Computed values

Within r2SCAN, tetragonal MgZr₂Mo in P4/mmm, tetragonal is found to have a conventional cell volume of 82.54 Å³, a number of formula units Z of 1 and a volume per atom of 20.63 Å³.
hexagonal SrZnOS in P6₃mc, hexagonal was studied in MS0, where its conventional cell volume equals 155.1 Å³, its number of formula units Z equals 2 and its volume per atom equals 19.39 Å³.
tetragonal FeCo₂Ga₄ in I4/mmm, tetragonal was studied in r2SCAN, where its conventional cell volume (14 atoms) equals 185.8 Å³.
Within PBEsol, trigonal SnSb₂O₆ in P3̄1m, trigonal is found to have a conventional cell volume of 128.3 Å³, a number of atoms in the cell of 9 and a volume per atom of 14.26 Å³.
hexagonal Nb₂Co₃Sn in P6₃/mmc, hexagonal was studied in PBEsol, where its conventional cell volume equals 166.6 Å³ and its number of formula units Z equals 2.
FeOsO4 in Cmmm was studied in r2SCAN, where its conventional cell volume equals 126.6 Å³ and its number of atoms in the cell equals 12.
Within CHGNet 0.3.0 (machine-learned potential), tetragonal Cd₂SeTe in P4̄m2, tetragonal is found to have a conventional cell volume of 131.9 Å³, a number of formula units Z of 1 and a volume per atom of 32.98 Å³.
tetragonal Ir₂PdGa₃ in P4/mmm, tetragonal was studied in MACE-MPA-0 (machine-learned potential), where its conventional cell volume (Z = 1) equals 86.54 Å³ and its volume per atom equals 14.42 Å³.
Within PET-OMAD-S (machine-learned potential), cubic PtAu in Pm3̄m, cubic is found to have a conventional cell volume (2 atoms) of 32.02 Å³.
Within CHGNet 0.3.0 (machine-learned potential), monoclinic Li₄CrFe₃O₈ in P2/m, monoclinic is found to have a conventional cell volume (Z = 1) of 150.7 Å³.
Within rev-vdW-DF2, orthorhombic Ru₂Ag₃AuO₁₀ in Pmm2, orthorhombic is found to have a conventional cell volume (Z = 1) of 241.2 Å³.
Within r2SCAN, monoclinic Al₁₆As₇P₉ in P2/m, monoclinic is found to have a conventional cell volume of 1384 Å³, a number of formula units Z of 2 and a volume per atom of 21.63 Å³.
Within r2SCAN+rVV10, orthorhombic SrPdSb₃ in Pbcm, orthorhombic is found to have a conventional cell volume (Z = 4) of 530.8 Å³ and a volume per atom of 26.54 Å³.
Within SevenNet-0 (machine-learned potential), orthorhombic CaFeF₅ in Immm, orthorhombic is found to have a conventional cell volume (14 atoms) of 215.5 Å³.
hexagonal AlB₂ in P6/mmm, hexagonal was studied in LDA, where its conventional cell volume (3 atoms) equals 24.74 Å³ and its volume per atom equals 8.246 Å³.
BaLi2HfSe4 in I-42m was studied in PET-OMAD-S (machine-learned potential), where its conventional cell volume (Z = 2) equals 421.2 Å³ and its volume per atom equals 26.33 Å³.
Within r2SCAN, BaLaAuS3 in Cmcm is found to have a conventional cell volume of 626.2 Å³ and a number of formula units Z of 4.
Within LDA, tetragonal V₂NiCu in P4/mmm, tetragonal is found to have a conventional cell volume of 45.67 Å³ and a number of formula units Z of 1.
Within r2SCAN, tetragonal Mg₂Ti₂Zr in I4/mmm, tetragonal is found to have a conventional cell volume (Z = 2) of 203.6 Å³ and a volume per atom of 20.36 Å³.
rhombohedral ordered Hf₀.₅Ti₀.₅N in R3̄m, rhombohedral was studied in PBEsol, where its conventional cell volume (hexagonal axes) equals 124.8 Å³, its number of atoms in the cell equals 12 and its volume per atom equals 10.40 Å³.
Within PBEsol, PdNiGe2 in Pmn21 is found to have a conventional cell volume (Z = 2) of 116.3 Å³ and a volume per atom of 14.54 Å³.
Within HSE12s+SOC, monoclinic Ir₂In₂Al in C2/m, monoclinic is found to have a conventional cell volume of 175.2 Å³ and a number of atoms in the cell of 10.
WNiIrCo in Ama2 was studied in PBEsol, where its conventional cell volume (Z = 4) equals 199.8 Å³ and its volume per atom equals 12.49 Å³.
Within r2SCAN+rVV10, Ba4N2HCl in P-3m1 is found to have a conventional cell volume (Z = 1) of 195.8 Å³.